Computed values

| Crystal | Symmetry | Theory | Formation energy [eV per atom] |
|---|---|---|---|
| Hf$_2$RhAl$_3$ | R$\bar{3}$m, No. 166 | DFT (LDA) | -0.68 |
| TlHgV$_2$Br$_8$ | P1, No. 1 | r2SCAN+U+rVV10 | -0.77 |